[r²SCAN] CaV3Sb4 (Fmmm), isolated Al impurity (remark: it replaces Sb; with a chemical potential of -0.27 eV for the replaced atom): impurity solution energy relative to its pure element = -0.37 eV